Computed values

When Sc<sub>3</sub>TaN<sub>4</sub> [P6<sub>3</sub>/mmc] is calculated with DFT-PBEsol, the resistivity at 300 K of a square wire 8 nm wide is 78.2 μΩ cm.